NiCuGa6 [Cmmm]; r2SCAN; DOS at EF 0.29 per eV per atom
Cu4GaSn [Cmcm]; r2SCAN; DOS at EF 0.29 per eV per atom
Sr2HgBi2 [Cmc21]; r²SCAN+rVV10; DOS at EF 0.004 per eV per atom
Y3Zn [Immm]; r2SCAN; DOS at EF 0.96 per eV per atom
AuZnIn4 [P4/mmm]; r2SCAN; DOS at EF 0.36 per eV per atom
La3Au4Ge4 [Immm]; r2SCAN; DOS at EF 0.34 per eV per atom
Sc2PdGe3 [Cm]; r2SCAN; DOS at EF 0.54 per eV per atom
YbCo4P12 [Im-3]; r2SCAN; DOS at EF 0.47 per eV per atom
CeRhSn2 [Cmcm]; r2SCAN; DOS at EF 0.50 per eV per atom
Mg5AgIn [P4/mmm]; r2SCAN; DOS at EF 0.34 per eV per atom
Ti6GaAs2 [P-62m]; r2SCAN; DOS at EF 0.35 per eV per atom
Li4Au5 [I4/mmm]; r2SCAN; DOS at EF 0.18 per eV per atom
LaPt6Ge3Si [P-6m2]; r2SCAN; DOS at EF 0.24 per eV per atom
Fe2GaSi [Pm-3m]; r2SCAN; DOS at EF 0.69 per eV per atom
BaMgRhSi [P4/nmm]; r2SCAN; DOS at EF 0.35 per eV per atom
Cu3S2 [Cm]; r2SCAN; DOS at EF 0.49 per eV per atom